Computed values

## Y5Rh2O12 (C2/m)
HSE06 hybrid DFT results
cell volume V (Z = 2): 493.2 Å³

## beta-lead dioxide (No. 136)
HSE06+D3 results
volume of the conventional unit cell (6 atoms): 81.36 Å³
volume per atom: 13.56 Å³

## holmium orthovanadate (No. 141)
r2SCAN meta-GGA results
volume of the unit cell: 314.2 Å³
number of atoms in the cell: 24

## Li₂EuGeS₄ (No. 121)
AM05 results
conventional cell volume: 319.4 Å³
number of formula units Z: 2

## InAlO3 (I4/mcm)
MACE-MPA-0 (machine-learned potential) results
cell volume: 204.4 Å³
number of formula units Z: 4

## SrBiO₃ (No. 86)
r2SCAN meta-GGA results
cell volume: 624.4 Å³
number of formula units Z: 8

## 10H-silicon carbide (No. 156)
Tersoff (force field) results
conventional cell volume (20 atoms): 201.7 Å³

## KLiTe (No. 129)
DFT-LDA results
cell volume (6 atoms): 166.1 Å³

## NbNiCuAl (No. 216)
r2SCAN meta-GGA results
cell volume V (Z = 4): 216.4 Å³

## Hf₂Zr₂VN₅ (No. 166)
rSCAN results
unit cell volume (hexagonal axes, Z = 3): 334.9 Å³

## Sn₂Pt₂S₇Se (No. 8)
SevenNet-l3i5+D3(BJ) (machine-learned potential) results
volume of the conventional unit cell: 492.4 Å³
number of formula units Z: 2

## copper(II) chromate (No. 15)
r²SCAN+U results
cell volume V: 347.5 Å³
number of atoms in the cell: 24

## Li₃AgZr₂S₆ (No. 12)
r2SCAN meta-GGA results
conventional cell volume: 445.2 Å³
number of atoms in the cell: 24

## Au₄InSn₃ (No. 25)
HSE06 hybrid DFT results
volume of the conventional unit cell (8 atoms): 181.0 Å³
volume per atom: 22.62 Å³

## V₂CrFe (No. 225)
OFR2 results
unit cell volume (16 atoms): 185.7 Å³

## Zn₅TeS₂Se₂ (No. 1)
optPBE-vdW results
volume of the unit cell: 235.4 Å³
number of atoms in the cell: 10
volume per atom: 23.54 Å³

## hexagonal lanthanum chloride (No. 176)
MACE-MPA-0 (machine-learned potential) results
volume of the unit cell: 218.8 Å³
number of formula units Z: 2

## CaMg₂Zn₁₀ (No. 69)
r2SCAN meta-GGA results
cell volume: 865.8 Å³
number of atoms in the cell: 52

## AgScSe2 (R-3m)
HSE06 hybrid DFT results
volume of the unit cell (hexagonal axes): 320.3 Å³
number of atoms in the cell: 12
volume per atom: 26.69 Å³

## V₄S₆TeSe (No. 1)
rev-vdW-DF2 results
unit cell volume (12 atoms): 218.9 Å³
volume per atom: 18.24 Å³

## HfSi₅N₈ (No. 82)
r2SCAN meta-GGA results
unit cell volume: 292.2 Å³
number of formula units Z: 2

## ZrTi₂GeO₈ (No. 82)
r2SCAN meta-GGA results
volume of the conventional unit cell: 241.1 Å³
number of atoms in the cell: 24

## Fe₅Ga₃Ge₂ (No. 63)
r2SCAN meta-GGA results
unit cell volume (Z = 4): 550.8 Å³

## La5ScO9 (P3m1)
PET-OMat-S (machine-learned potential) results
unit cell volume: 236.3 Å³
number of formula units Z: 1